Simulation summary

crystal	symmetry	theory	size of the spin moment per nickel atom with spin-orbit interaction included [Bohr magnetons]
sodium nickel protactinium sulfide Na2Ni2PaS4	C2/m, no. 12	r²SCAN	0.30